formula; symmetry; method; ΔE relative to the P-4m2 ordered structure (44% unlike pairs) [meV per atom]
AsIn3P2; I-4m2; PET-OMAD-S (machine-learned potential); -0.017